| Compound | Symmetry | Theory | Remark | κ$_L$ along a at 300 K (BTE, r2SCAN) [W/(m·K)] | Lattice thermal conductivity along the b axis at 300 K (BTE, r2SCAN) [W/(m·K)] | c-axis κ$_{lat}$ at 300 K from first-principles Boltzmann transport (r²SCAN) [W/(m·K)] | r2SCAN-BTE orientationally averaged lattice thermal conductivity at 300 K in the isotopically pure limit [W/(m·K)] | Lattice thermal conductivity along the most conductive direction at 300 K (BTE, r2SCAN) [W/(m·K)] |
|---|---|---|---|---|---|---|---|---|
| InCu$_2$Te$_3$ | Cc | r²SCAN+rVV10 | without scattering by electrons; metallic, and in good metals electrons carry most of the heat; the lattice part leaves out scattering by electrons, so may be too high | 8.59 | 8.21 | 8.44 | 8.51 | 8.59 |
| AuZr$_3$S | Cmcm | r2SCAN meta-GGA | without scattering by electrons; metallic, and in good metals electrons carry most of the heat; the lattice part leaves out scattering by electrons, so may be too high | 2.94 | 1.92 | 3.55 | 2.96 | 3.55 |